Computed values

As3 Ca2 Pd2 Pt2 [#119] was studied in r²SCAN, where its reflectance at 450 nm equals 44 %, its reflectance at 550 nm equals 45 %, its reflectance at 633 nm equals 49 % and its reflectance at 650 nm equals 49 %.
Within r²SCAN, Mg2Pt4B [Cmmm] (-2% biaxial strain in the (001) plane) is found to have an a-axis length of 4.088 Å, a unit-cell parameter b of 11.66 Å, a unit-cell parameter c of 4.270 Å, a theoretical density of 13.70 g/cm^3, a mean nearest-neighbour (NN) spacing of 2.263 Å and a minimum distance from Pt to its nearest neighbors of 2.044 Å.
Pd4 Rb2 Se17 U6 [#128] was studied in r2SCAN+rVV10, where its electric field gradient (EFG) Vzz at rubidium nuclei equals 1.69 ×10²¹ V/m², its EFG asymmetry (Rb) equals 0.00, its magnitude of the Rb quadrupole coupling constant equals 5.46 MHz and its frequency of the uppermost Rb NQR line equals 2.73 MHz.
Fe3 Pd8 [#12] was studied in r²SCAN, where its max. atomic moment equals 3.52 Bohr magnetons, its magnetization equals 0.90 T, its absolute value of the spin polarization at EF equals 50 % and its FM stabilisation energy against the most favourable competing order equals 40 meV per magnetic atom.
Within r²SCAN, Ge6 V6 Zr1 [#191] is found to have a mean interband ε″ (800–2500 nm) of 42.
Within r²SCAN, Ag1 Br2 Ga1 I2 [#1] is found to have a band gap Eg neglecting spin-orbit coupling (r2SCAN) of 2.91 eV.
Cu1 In1 Ru2 Sc4 [#166] was studied in r²SCAN, where its 3d orbital population per Sc atom (occupied states) equals 1.8, its occupied Sc 3d band center relative to the Fermi level equals -1.98 eV, its 4d orbital population per Ru atom (occupied states) equals 7.5, its occupied Ru 4d band center relative to the Fermi level equals -2.02 eV, its 3d orbital population per Cu atom (occupied states) equals 9.7 and its occupied Cu 3d band center relative to the Fermi level equals -3.39 eV.
Oxygen on the nitrogen site (O_N) in CuAu-ordered GaAlN2 [#115] (in the growth that favours it most) was studied in r2SCAN with HSE06 band edges (remark: further charges may be stable), where its defect formation energy of the +1 charge state for EF at the valence band edge equals -1.79 eV and its defect formation energy of the -1 charge state for EF at the valence band edge equals 6.60 eV.
Within r2SCAN+rVV10, P-43m Cu3TaS4(100) on P42/nmc ZrO2(001) is found to have a shortest interfacial contact distance of 1.88 Å.
Within HSE06, Cs2ZnCl4 [Pnma] is found to have a high-frequency relative permittivity of 2.60, an index of refraction of 1.61, an optical anisotropy Δn of 0.014, an optical reflectivity at photon energies below Eg of 0.055 and an αe of 18.6 Å³ per formula unit. As measured, it has a refractive index of 1.6 (at 589 nm, greatest principal value).
Within r²SCAN, Sc2Se2O6ClF [Pm] is found to have a static dielectric constant κ of 8.
Co in dilute solid solution in A15 triniobium aluminide [#223] was studied in r²SCAN (remark: it replaces Al; with a chemical potential of -1.05 eV for the replaced atom), where its solution energy relative to the elemental solute equals -0.32 eV.